Computed values

TiRh6Ir in Fm-3m | r2SCAN | interband ε2 (0.5 eV): 132 | interband ε2 (0.75 eV): 87 | interband ε2 (1 eV): 66 | interband ε2 (1.25 eV): 62 | interband ε2 (1.5 eV): 53 | interband ε2 (2 eV): 33